With r²SCAN, we obtain for NaGeOsO5 [C2/c, monoclinic] a mean electron mass of 1.70 electron masses.
Calculations on MoMnPt6 [P4/mmm, tetragonal] with r²SCAN yield an interband ε2 (3 eV) of 25 and an interband ε2 (5 eV) of 6.5.
With SCAN, we obtain for GaP [I4mm, tetragonal] a density of states within about 0.2 eV of the Fermi level of 0.351 states/eV per atom and a mean Fermi velocity of 8.459 10⁵ m/s.
Calculations on Ca3Al2P4 [C2/c, monoclinic] with HSE06 yield a calculated least direct gap of 1.93 eV and a calculated band gap with spin-orbit coupling of 1.93 eV.
With r²SCAN+SOC, we obtain for Sr2Ga3 [Cmcm, orthorhombic] a volume of 27.9 Å³ per atom.
Calculations on BaGeTeO6 [P-6c2] with r²SCAN yield an electrons per atom (filled shells, Te 5s) of 0.7, a band centre from the valence band top (filled shells, Te 5s) of -9.09 eV, an electrons per atom (filled shells, Te 5p) of 1.3, a band centre from the valence band top (filled shells, Te 5p) of -4.72 eV, an electrons per atom (filled shells, O 2p) of 5.1 and a band centre from the valence band top (filled shells, O 2p) of -1.94 eV.
With r²SCAN, we obtain for the Al2Ge2O7(001) surface [C2/c, monoclinic] (Al-terminated, with 2 O beneath) a tensile surface stress averaged over directions of -2.6 N/m.
Calculations on Cl on O's site in RbSmO2 [R-3m] (in the growth that favours it most) with r²SCAN with HSE06 band edges (remark: further charges may be stable) yield a formation energy with Fermi level at valence band top (charge 0) of 3.78 eV.